DFT results

When Fe2 O6 Sb1 Sc1 (R3) is calculated with r2SCAN (remark: not the ground state), the V/N is 11.3 Å3/atom.
When Br3 Cs8 I5 (R-3m) is calculated with r2SCAN+rVV10, the calculated VBM–CBM gap is 4.42 eV.
When MgAl2TeSe3 (P1) (at 600 K) is calculated with r2SCAN+rVV10, the a-axis lattice thermal conductivity is 3.0 W m⁻¹ K⁻¹, the b-axis lattice thermal conductivity is 3.1 W m⁻¹ K⁻¹ and the κ_lat (c axis) is 4.0 W m⁻¹ K⁻¹.
When Hf2 S3 Se3 Ti1 (P1) is calculated with r2SCAN+rVV10 (remark: doubtful: it includes the strain energy of another functional's geometry), the E_mix (ref. Hf2TiSe6 and Hf2TiS6, both R-3) is 1.598 meV/atom.
When F1 O1 Sc1 (R-3m) is calculated with r2SCAN+rVV10, the rigidity modulus is 72 GPa and the modulus of elasticity in tension is 190 GPa.
We ran r2SCAN+rVV10 on Ag1 As1 I6 Li2 (R3) and found that its average Bader charge of Li is 0.91 e, its average Bader charge of Ag is 0.40 e, its average Bader charge of As is 0.65 e and its average Bader charge of I is -0.48 e.
When C1 N2 Yb1 (R-3m) is calculated with HSE06, the calculated E_gap with SO coupling is 1.33 eV.
We ran DD-RSH-CAM on a missing Se atom in Cu2 Ga2 S3 Se1 (C2) and found that its (+2/0) defect level above the top of the valence band is 0.47 eV, its (+2/0) defect level below the bottom of the conduction band is 2.05 eV, its (0/-1) defect level above the top of the valence band is 2.03 eV, its (0/-1) defect level below the bottom of the conduction band is 0.49 eV, its (-1/-2) defect level above the top of the valence band is 2.05 eV and its (-1/-2) defect level below the bottom of the conduction band is 0.47 eV.